Computed values

monoclinic lithium orthoniobate [P2/c] was studied in r2SCAN, where its rms displacement along one axis at 298 K (Li) equals 0.125 Å, its rms displacement along one axis at 298 K (Nb) equals 0.068 Å and its rms displacement along one axis at 298 K (O) equals 0.080 Å.